First-principles data

Compound	Space group	Theory	V/N [Å³ per atom]
TaP	I41md	PET-OMAD-S (machine-learned potential)	15